Computed values

1. BaAl₂ZrO₆ in No. 123: optB88-vdW unit cell volume 106.3 Å³, number of formula units Z 1, volume per atom 10.63 Å³